ScPdGa2 in Pnma by r2SCAN => unit cell volume 267.7 Å³, number of formula units Z 4, volume per atom 16.73 Å³
Tl2Se in P-3m1 by rev-vdW-DF2 => unit cell volume 98.04 Å³, number of formula units Z 1, volume per atom 32.68 Å³
PdAuZnGa in P4/nmm by r2SCAN => unit cell volume (Z = 2) 121.0 Å³
Tl2MoS4 in I-42m by r2SCAN+rVV10 => unit cell volume (Z = 2) 405.3 Å³, volume per atom 28.95 Å³
Zr3Al in Pm-3m by OFR2 => unit cell volume (4 atoms) 82.92 Å³
P8S3 in R3 by r2SCAN+rVV10 => unit cell volume (hexagonal axes) 830.9 Å³, number of atoms in the cell 33
WTiCAl in R3m by PET-MAD-S 1.6 (machine-learned potential) => unit cell volume (hexagonal axes, Z = 3) 161.0 Å³, volume per atom 13.42 Å³
PdNiGeSi in Pmn2_1 by PBEsol => unit cell volume 111.4 Å³, number of atoms in the cell 8, volume per atom 13.93 Å³
Sc2WSi2 in P4/mbm by r2SCAN => unit cell volume 170.5 Å³, number of formula units Z 2, volume per atom 17.05 Å³
rock-salt magnesium selenide in Fm-3m by r2SCAN => unit cell volume (Z = 4) 163.9 Å³
U3Si in I4/mcm by r2SCAN => unit cell volume (16 atoms) 302.8 Å³
RbPuCO5 in P63/mmc by PBEsol => unit cell volume 242.7 Å³, number of formula units Z 2
ScAlN2 in P4/mmm by LDA => unit cell volume 38.71 Å³, number of atoms in the cell 4
zinc-blende gallium arsenide by RPBE => unit cell volume (8 atoms) 195.9 Å³
nickel(II) sulfide in Fm-3m by PBEsol => unit cell volume 100.9 Å³, number of atoms in the cell 8
La4Y4BiSb3 in I4mm by PET-MAD-S 1.6 (machine-learned potential) => unit cell volume 754.5 Å³, number of formula units Z 2, volume per atom 31.44 Å³